DFT results

| crystal | symmetry | case | theory | formation energy from the elements [eV per atom] |
|---|---|---|---|---|
| SrRhZnIn | R3m | - | DFT-r2SCAN | -0.44 |
| In<sub>3</sub>SbSe<sub>2</sub> | I4/mmm | - | r²SCAN+rVV10 | -0.44 |
| ordered Sr<sub>0.5</sub>Ca<sub>0.5</sub>Br | R-3m | - | DFT-r2SCAN | -1.66 |
| ordered W<sub>1.5</sub>Mo<sub>0.5</sub>Ru | P4/mmm | - | TM | 0.23 |
| Pb<sub>2</sub>Sn<sub>4</sub>S<sub>4</sub>TeSe | Cm | (1+1) SL | DFT-r2SCAN | -0.45 |
| SmBiMoO<sub>5</sub> | P4/mmm | - | r²SCAN+rVV10 | -2.27 |
| K2InBiI6 | R3 | - | DFT-PBEsol | -1.04 |
| Ti<sub>3</sub>VS<sub>6</sub> | P-31c | - | DFT-r2SCAN | -1.56 |